Calculated properties

Calculations on tetragonal ScIn (P4/mmm) (temperature: 1600) with PET-OMat, by classical dynamics at 300 K yield a linear thermal expansion at 300 K in dynamics under a universal potential of 18.1 10⁻⁶/K.